r2SCAN meta-GGA predicts that Pb3P4O13 in P-1 has a rms displacement at 298 K (O, a) of 0.121 Å, a rms displacement at 298 K (O, b) of 0.119 Å and a rms displacement at 298 K (O, c) of 0.121 Å. r2SCAN meta-GGA gives Cd2Ru(CN)6 in P-31m, no. 162 a rms displacement at 298 K (Cd, c) of 0.114 Å, a rms displacement at 298 K (Cd, perpendicular to c) of 0.103 Å, a rms displacement at 298 K (Ru, c) of 0.078 Å, a rms displacement at 298 K (Ru, perpendicular to c) of 0.092 Å, a rms displacement at 298 K (C, c) of 0.101 Å and a rms displacement at 298 K (C, perpendicular to c) of 0.109 Å. r2SCAN+rVV10 gives BaSr5S6 in C2/m a rms displacement at 298 K (Ba, a) of 0.091 Å, a rms displacement at 298 K (Ba, b) of 0.091 Å, a rms displacement at 298 K (Ba, c) of 0.091 Å, a rms displacement at 298 K (Sr, a) of 0.093 Å, a rms displacement at 298 K (Sr, b) of 0.093 Å and a rms displacement at 298 K (Sr, c) of 0.093 Å. r2SCAN+U gives lithium cobalt oxide (LiCo2O4) in P2/m, no. 10 a rms displacement at 298 K (Li, a) of 0.207 Å, a rms displacement at 298 K (Li, b) of 0.118 Å, a rms displacement at 298 K (Li, c) of 0.130 Å, a rms displacement at 298 K (Co, a) of 0.051 Å, a rms displacement at 298 K (Co, b) of 0.050 Å and a rms displacement at 298 K (Co, c) of 0.073 Å.